Computed values

## orthorhombic ScO<sub>2</sub>H (Cmc2<sub>1</sub>, #36)
DFT-r2SCAN results
volume of the conventional unit cell: 170.2 Å³
number of formula units Z: 4

## hexagonal Os<sub>3</sub>NbB<sub>2</sub> (P6/mmm, #191)
DFT-r2SCAN results
volume of the conventional unit cell (6 atoms): 74.94 Å³
volume per atom: 12.49 Å³

## tetragonal Ru<sub>2</sub>LaP<sub>2</sub> (I4/mmm, #139)
DFT-r2SCAN results
volume of the conventional unit cell: 177.6 Å³
number of formula units Z: 2
volume per atom: 17.76 Å³

## monoclinic WZrO<sub>4</sub> (P2/c, #13)
DFT-PBE results
volume of the conventional unit cell: 163.9 Å³
number of atoms in the cell: 12